Simulation summary

| Compound | Space group | System | Functional | Result |
|---|---|---|---|---|
| BeCu₂SiS₄ | I-42m | S-site N | r2SCAN with HSE06 band edges | acceptor level (-/0) above E_v 0.86 eV; acceptor level (-/0) below E_c 1.85 eV |
| Cu₂Gd₂O₂TeSe | P4mm | - | r2SCAN | E above hull 49 meV per atom; cohesion energy 5.35 eV atom⁻¹; D_calc 7.92 g/cm3; SOC-corrected formation energy -2.060 eV atom⁻¹ |